First-principles data

[GAM] Sr5PbSe6 (P-31m): unit cell volume = 395.5 Å³, number of formula units Z = 1
[HSE06] Cs2AuAlH6 (Cm): unit cell volume = 442.7 Å³, number of atoms in the cell = 20
[SevenNet-l3i5 (machine-learned potential)] MgRe4O8 (R-3m) (remark: doubtful: it relaxed to a cell whose proportions differ from the given one's by over 8%): cell volume V (hexagonal axes, Z = 3) = 423.0 Å³, volume per atom = 10.85 Å³
[PBE] ZrOS (P2_13): cell volume = 190.0 Å³, number of formula units Z = 4, volume per atom = 15.84 Å³
[r2SCAN] Ca6In5Sn (Cmmm): unit cell volume (24 atoms) = 677.8 Å³
[HSE06] CoPt2Ni (P4/mmm): unit cell volume = 54.94 Å³, number of formula units Z = 1, volume per atom = 13.73 Å³
[vdW-DF3-opt2] fcc Zn: cell volume = 57.89 Å³, number of atoms in the cell = 4
[r2SCAN] Fr2HoAgF6 (Fm-3m): volume of the conventional unit cell (40 atoms) = 796.4 Å³
[r2SCAN] LiCuCr4Te8 (F-43m): conventional cell volume = 1445 Å³, number of atoms in the cell = 56, volume per atom = 25.80 Å³
[r2SCAN] HgGaAlTeSe3 (P1): unit cell volume (Z = 1) = 195.3 Å³
[PBEsol] Mn4Fe2PbSn (P-4m2) (remark: not the ground state; doubtful: the cells may be in different spin or electronic states, so their differences needn't come from the stated change): volume of the unit cell (8 atoms) = 110.4 Å³
[r2SCAN] In3Se4 (C2/m): unit-cell volume (Z = 4) = 788.2 Å³
[r2SCAN] CsRbCo2O5 (R3): cell volume V (hexagonal axes, Z = 3) = 571.0 Å³, volume per atom = 21.15 Å³
[PBEsol] V3Cr (Immm): unit cell volume = 99.41 Å³, number of atoms in the cell = 8
[PET-OMAD-S (machine-learned potential)] HfSi5C6 (P3m1): unit cell volume (Z = 1) = 134.7 Å³, volume per atom = 11.22 Å³
[r2SCAN] CaLu2O4 (Cmcm): unit-cell volume (Z = 4) = 376.3 Å³
[PW91] PbSnO3 (Amm2): volume of the unit cell (Z = 2) = 143.4 Å³, volume per atom = 14.34 Å³
[optB88-vdW] WTiS2Se2 (P-6m2): unit-cell volume (6 atoms) = 123.9 Å³
[r²SCAN0] SrHfO3 (Pnma): unit cell volume = 270.0 Å³, number of formula units Z = 4
[r²SCAN+D4] α-VIr (Cmmm): cell volume (8 atoms) = 107.8 Å³
[PBEsol] BaMg2NiH8 (P-3m1): unit cell volume (Z = 1) = 119.4 Å³
[r2SCAN] TiCr2B4 (Immm): cell volume = 119.6 Å³, number of atoms in the cell = 14, volume per atom = 8.540 Å³
[r2SCAN] Cs3PtF5 (P4/mbm): cell volume V = 414.6 Å³, number of atoms in the cell = 18
[r2SCAN] Ni29Al5P5 (Pmmm): conventional cell volume (39 atoms) = 434.1 Å³